Simulation summary

RPBE gives CuPt-type InGaAs2 a unit cell volume (hexagonal axes) of 330.5 Å³, a number of formula units Z of 3 and a volume per atom of 27.54 Å³.
r2SCAN gives LiMnO2 (P21/c) a volume of the unit cell (8 atoms) of 72.56 Å³.
CHGNet 0.3.0 (machine-learned potential) predicts that BaH2 (Pnma) has a volume of the unit cell (Z = 4) of 225.5 Å³.
r2SCAN gives Na2Nb3Cl9 (C2/m) a volume of the unit cell of 1320 Å³ and a number of atoms in the cell of 56.
r2SCAN gives YAm5N6 (C2/m) a unit cell volume of 371.0 Å³, a number of atoms in the cell of 24 and a volume per atom of 15.46 Å³.
PBEsol predicts that Ca2IrPdZn (Imm2) has a unit cell volume of 201.5 Å³ and a number of formula units Z of 2.
PBEsol predicts that BaRhAsO6 (P-31c) has a unit cell volume of 255.0 Å³, a number of atoms in the cell of 18 and a volume per atom of 14.17 Å³.
r2SCAN+SOC gives SrBi2O6 (P-31m) a unit cell volume (Z = 1) of 144.2 Å³.